Simulation summary

We ran r²SCAN+rVV10 on TaCo3CuAs4 [P4/nmm, #129] and found that its total magnetic moment is 0.07 μB/formula unit.

We ran BEEF-vdW on Mn2IrCo2PdGa2 [Pmmm, #47] (remark: another spin order may be lower) and found that its magnetic moment per formula unit is 9.10 μB.

We ran r2SCAN on Na2MgAlF7 [Imma] and found that its net moment is 0.00 μB/formula unit.

When NiCO3 [R-3c] is calculated with r²SCAN+U, the net magnetic moment is 0.00 μB per formula unit.

When HBr [Pnma, #62] is calculated with r²SCAN+D4, the total spin moment per formula unit is 0.00 μB.

We ran r²SCAN+rVV10 on KGa3Ge [I4mm, #107] and found that its total magnetic moment per formula unit is 0.00 μB.

We ran r²SCAN+U on FeAsO4 [I-4] and found that its total magnetization is 0.00 μB per formula unit.

We ran LDA on ScInGaTiO6 [R3] (remark: another spin order may be lower) and found that its magnetic moment is 0.89 μB per formula unit.

We ran r2SCAN on scheelite-type LiTmF4 (remark: 4f moments left out) and found that its net magnetic moment is 0.00 μB per formula unit.

When NbCo5 [Cmmm, #65] is calculated with rev-vdW-DF2+SOC, the total magnetic moment per formula unit is 4.80 Bohr magnetons.

When Fe6InGaB [P-6] is calculated with HISS (remark: another spin order may be lower), the net moment is 15.94 μB/formula unit.

When RuCo2Pt5Ni2 [P2/m, #10] is calculated with PBEsol+SOC (remark: another spin order may be lower), the total magnetic moment per formula unit is 6.32 μB.

We ran r2SCAN on Ti2ZnB2 [P-6m2] and found that its magnetic moment per formula unit is 0.00 μB.

We ran r2SCAN on NaTl2RuF6 [Fm-3m, #225] and found that its magnetic moment per formula unit is 0.00 μB.

We ran r2SCAN on DyAg3Ga2 [P6/mmm, #191] (remark: another spin order may be lower) and found that its magnetic moment is 4.76 μB/formula unit.

When Zr2ZnN [Cmcm] is calculated with PBEsol, the magnetic moment per formula unit is 0.00 μB.

When FeCuSb4 [P2/m, #10] is calculated with r2SCAN, the total magnetic moment per formula unit is 0.00 Bohr magnetons.

When Cr2IrSe5 [P21/m, #11] is calculated with r²SCAN+rVV10, the magnetic moment is 0.00 μB/formula unit.

When GeTiSe3 [R-3, #148] is calculated with LDA, the magnetic moment per formula unit is 0.00 μB.

We ran r2SCAN on La2ON [R-3m, #166] and found that its total magnetic moment is 0.00 μB/formula unit.

When CsInVO4 [Imm2] is calculated with r2SCAN, the total magnetization is 0.00 μB per formula unit.

When C1b MnPtSn is calculated with HSEsol, the total magnetic moment is 4.39 μB per formula unit.

We ran r²SCAN+U on Eu4NiTi3O12 [P-1, #2] and found that its net magnetic moment is 24.0 μB per formula unit.

We ran r²SCAN+rVV10 on CsTi3GaBi4 [P6/mmm] (remark: the magnetic order is undecided) and found that its total spin moment is 1.90 μB per formula unit.

When Sr2MoH6 [R-3m, #166] is calculated with HSE06 (remark: the magnetic order is undecided), the net magnetic moment is 2.00 μB per formula unit.

When ReSi [Pm-3m, #221] is calculated with r2SCAN, the total spin moment is 0.00 μB/formula unit.

When SrRuO5 [P6422, #181] is calculated with r²SCAN+U (remark: the magnetic order is undecided), the magnetic moment is 0.33 μB per formula unit.

When thortveitite-type In2Ge2O7 is calculated with HSE06, the magnetic moment per formula unit is 0.00 μB.

When C6H12MnN8O2 [C2/c] is calculated with r²SCAN+rVV10, the total spin moment is 0.00 μB/formula unit.

We ran PBEsol on MnNbO4 [I-4m2, #119] and found that its magnetic moment is 3.87 μB per formula unit.

When Ta3NbC4 [Cmmm, #65] is calculated with r2SCAN, the total spin moment per formula unit is 0.00 μB.

When NaBa8Al12SbO24 [Pm-3m, #221] is calculated with r2SCAN, the magnetic moment is 0.00 μB per formula unit.